DFT results

When BaAg2GeTeSe3 in P1 is calculated with r²SCAN+rVV10, the number of electrons in occupied 4p states per Ge atom is 2.3, the number of electrons in occupied 5s states per Te atom is 1.8, the occupied Te 5s band center relative to the valence band maximum is -11.71 eV, the number of electrons in occupied 5p states per Te atom is 4.7, the occupied Te 5p band center relative to the valence band maximum is -3.18 eV and the number of electrons in occupied 4p states per Se atom is 4.8.
We ran r²SCAN+U on Ba2FeCmO6 in No. 225 and found that its Cm 5f PDOS per atom integrated over occupied states is 6.9, its centroid of the occupied Cm 5f PDOS (E_F = 0) is -2.17 eV, its number of electrons in occupied 2p states per O atom is 5.0 and its occupied O 2p band centre relative to E_F is -2.69 eV.
We ran r²SCAN on magnesium carbonate in No. 62 and found that its number of electrons in occupied 2p states per C atom is 1.4, its occupied C 2p band center relative to the valence band maximum is -6.32 eV, its number of electrons in occupied 2p states per O atom is 4.9 and its occupied O 2p band center relative to the valence band maximum is -3.44 eV.
When C14H12CoN4 in C2/c is calculated with r²SCAN+rVV10, the number of electrons in occupied 1s states per H atom is 0.7 and the occupied H 1s band center relative to the valence band maximum is -6.06 eV.
We ran r²SCAN on La2IrAl8 in No. 123 and found that its number of electrons in occupied 3p states per Al atom is 1.9 and its occupied Al 3p band centre relative to E_F is -3.12 eV.
When ScSnO2 in No. 166 is calculated with r²SCAN, the number of electrons in occupied 2p states per O atom is 5.0 and the occupied O 2p band centre relative to E_F is -4.35 eV.
We ran r²SCAN on SrNiScSe3 in Cmcm and found that its number of electrons in occupied 3d states per Ni atom is 8.8, its occupied Ni 3d band centre relative to E_F is -1.94 eV, its number of electrons in occupied 3d states per Sc atom is 1.7, its number of electrons in occupied 4p states per Se atom is 5.0 and its occupied Se 4p band centre relative to E_F is -3.63 eV.
When Na3SnSi3O9F in C2/m is calculated with r²SCAN, the number of electrons in occupied 5s states per Sn atom is 0.6, the occupied Sn 5s band center relative to the valence band maximum is -6.76 eV, the number of electrons in occupied 5p states per Sn atom is 0.9, the occupied Sn 5p band center relative to the valence band maximum is -4.17 eV, the number of electrons in occupied 3p states per Si atom is 0.9 and the occupied Si 3p band center relative to the valence band maximum is -4.14 eV.
We ran r²SCAN on LaRhGeSi2 in No. 107 and found that its number of electrons in occupied 5d states per La atom is 2.2, its occupied La 5d band centre relative to E_F is -3.26 eV, its number of electrons in occupied 4f states per La atom is 0.2, its occupied La 4f band centre relative to E_F is -1.90 eV, its number of electrons in occupied 4d states per Rh atom is 8.4 and its occupied Rh 4d band centre relative to E_F is -3.49 eV.
When K4LiPu3O8 in No. 12 is calculated with r²SCAN+U, the number of electrons in occupied 3p states per K atom is 5.9, the occupied K 3p band centre relative to E_F is -15.02 eV, the number of electrons in occupied 6d states per Pu atom is 1.4, the occupied Pu 6d band centre relative to E_F is -4.60 eV, the number of electrons in occupied 5f states per Pu atom is 4.9 and the occupied Pu 5f band centre relative to E_F is -2.18 eV.
When Mg2ZnSn2 in No. 72 is calculated with r²SCAN, the number of electrons in occupied 3d states per Zn atom is 10, the occupied Zn 3d band centre relative to E_F is -7.69 eV, the number of electrons in occupied 5s states per Sn atom is 1.8, the occupied Sn 5s band centre relative to E_F is -7.08 eV, the number of electrons in occupied 5p states per Sn atom is 3.5 and the occupied Sn 5p band centre relative to E_F is -2.42 eV.
We ran r²SCAN on Ba2EuBiO6 in No. 2 and found that its number of electrons in occupied 5p states per Ba atom is 5.9, its occupied Ba 5p band center relative to the valence band maximum is -11.22 eV, its number of electrons in occupied 5d states per Eu atom is 1.4, its occupied Eu 5d band center relative to the valence band maximum is -2.75 eV, its number of electrons in occupied 4f states per Eu atom is 6.2 and its occupied Eu 4f band center relative to the valence band maximum is -0.89 eV.